Simulation summary

Crystal & Symmetry & Method & Result \\
\hline
HfSn$_2$SiO$_8$ & Pmmm, no. 47 & r2SCAN & cell volume V (24 atoms) 268.5 Å³ \\
In$_2$GaAl$_2$P$_5$ & R3m, no. 160 & GFN1-xTB (tight binding) & cell volume V (hexagonal axes) 700.0 Å³; number of formula units Z 3 \\